La4B2N5 (C2/m)
functional: PBEsol
conventional cell volume (22 atoms): 319.8 Å³
volume per atom: 14.54 Å³

HfSi2N4 (I-42d)
functional: PBE
volume of the conventional unit cell: 297.7 Å³
number of formula units Z: 4

clinohedrite (CaZnSiO4·H2O)
functional: PBE0
unit-cell volume (40 atoms): 430.8 Å³
volume per atom: 10.77 Å³

HfRh2Sn (I4/mmm)
functional: r²SCAN
unit cell volume: 133.4 Å³
number of formula units Z: 2

KAu4Ge2 (I4/mcm)
functional: PBE
unit-cell volume: 635.7 Å³
number of formula units Z: 4
volume per atom: 22.70 Å³

Mo2O3 (R-3c)
functional: HSE06
cell volume (hexagonal axes, 30 atoms): 321.9 Å³

CdCu2Se4Si (I-42m)
functional: PBEsol
unit cell volume: 352.0 Å³
number of formula units Z: 2

Ag2BaSn2 (I4/mmm)
functional: r²SCAN
unit cell volume: 270.4 Å³
number of formula units Z: 2
volume per atom: 27.04 Å³

ClLiS3Zn3 (Pmn2_1)
functional: r²SCAN+rVV10
unit cell volume: 313.8 Å³
number of atoms in the cell: 16

Pb2SiS4 (Ama2)
functional: PET-OMAD-S (machine-learned potential)
cell volume V: 668.8 Å³
number of atoms in the cell: 28

GaPPd5 (P4/mmm)
functional: MACE-MPA-0 (machine-learned potential)
cell volume: 106.1 Å³
number of atoms in the cell: 7

Zn4HfSiO8 (I-4)
functional: r²SCAN
cell volume: 348.0 Å³
number of atoms in the cell: 28
volume per atom: 12.43 Å³

CrF6V (R-3)
functional: PBEsol
unit-cell volume (hexagonal axes): 285.6 Å³
number of formula units Z: 3

BiGa2KNaSb7 (Pmn2_1)
functional: r²SCAN
cell volume: 783.4 Å³
number of formula units Z: 2

LaO(IO3) (Pca21)
functional: r²SCAN+D4
unit cell volume (Z = 4): 372.7 Å³

BeAlSiO4(OH) (P21/c)
functional: r²SCAN+D3
conventional cell volume: 308.9 Å³
number of atoms in the cell: 36
volume per atom: 8.580 Å³